Computed values

[HSE06+SOC] Ag3TiF7 (silver titanium fluoride) [R3m, No. 160], p-type carriers (remark: The holes are so heavy that they may hop rather than move in bands, which the calculation assumes): maximum PF/τ at room temperature = 14 ×10¹⁰ W/(m K² s), maximum PF/τ at 600 K = 14 ×10¹⁰ W/(m K² s), maximum PF/τ at 900 K = 12 ×10¹⁰ W/(m K² s)
[HSE06+SOC] SnP3O9 [P312, No. 149], p-type carriers (remark: The holes are so heavy that they may hop rather than move in bands, which the calculation assumes): maximum PF/τ at room temperature = 0.65 ×10¹⁰ W/(m K² s), maximum PF/τ at 600 K = 0.33 ×10¹⁰ W/(m K² s), maximum PF/τ at 900 K = 0.22 ×10¹⁰ W/(m K² s)
[r²SCAN+SOC] Ba2ZrGeO6 [Fm-3m, No. 225], p-type carriers: maximum PF/τ at room temperature = 36 ×10¹⁰ W/(m K² s), maximum PF/τ at 600 K = 64 ×10¹⁰ W/(m K² s), maximum PF/τ at 900 K = 77 ×10¹⁰ W/(m K² s)
[r²SCAN+SOC] gamma-magnesium orthosilicate, negative charge carriers (e⁻): maximum PF/τ at room temperature = 2.6 ×10¹⁰ W/(m K² s), maximum PF/τ at 600 K = 7.3 ×10¹⁰ W/(m K² s), maximum PF/τ at 900 K = 13 ×10¹⁰ W/(m K² s)
[HSE06+SOC] ordered GaAs0.25P0.75 [P-43m, No. 215], p-type carriers: maximum PF/τ at room temperature = 11 ×10¹⁰ W/(m K² s), maximum PF/τ at 600 K = 38 ×10¹⁰ W/(m K² s), maximum PF/τ at 900 K = 73 ×10¹⁰ W/(m K² s)
[HSE06+SOC] Ca3Al2As4 [C2/c], electrons: peak thermoelectric power factor per relaxation time at room temperature for a thermopower magnitude of 100 μV/K or more = 6.6 ×10¹⁰ W/(m K² s)
[HSE06+SOC] BaIn2F8 (barium indium fluoride) [C2/m, No. 12], p-type carriers (remark: The holes are so heavy that they may hop rather than move in bands, which the calculation assumes): maximum PF/τ at room temperature = 9.3 ×10¹⁰ W/(m K² s), maximum PF/τ at 600 K = 6.9 ×10¹⁰ W/(m K² s), maximum PF/τ at 900 K = 5.8 ×10¹⁰ W/(m K² s)
[r²SCAN+SOC] CaNb2F12 (calcium niobium fluoride) [C2, No. 5], negative charge carriers (e⁻) (remark: The electrons are so heavy that they may hop rather than move in bands, which the calculation assumes): maximum PF/τ at room temperature = 2.9 ×10¹⁰ W/(m K² s), maximum PF/τ at 600 K = 2.6 ×10¹⁰ W/(m K² s), maximum PF/τ at 900 K = 2.2 ×10¹⁰ W/(m K² s)